Calculated properties

At the band alignment in G0W0 (on r2SCAN's bands) level, the (001) surface of Ba2Sr2O(O2)3 (P4/mmm) (remark: the crystal distorts in a learned potential) shows an ionisation energy of the most stable surface (G₀W₀) of 5.89 eV and a surface electron affinity χ at the G_0W_0 level of 1.66 eV.
At the band alignment in G0W0 (on r2SCAN's bands) level, the MgGa2SiN4(110) surface (I-42m) (remark: from the mean of two faces 0.9 eV apart) shows an ionisation energy of the most stable surface (G₀W₀) of 7.27 eV and a surface electron affinity χ at the G_0W_0 level of 2.61 eV.
At the band alignment in G0W0 (on r2SCAN's bands) level, the CsYMgSe3(010) surface (Cmcm) (remark: about 0.3 eV less on a face of like energy) shows an ionisation energy of the most stable surface (G₀W₀) of 4.78 eV and a surface electron affinity χ at the G_0W_0 level of 0.57 eV.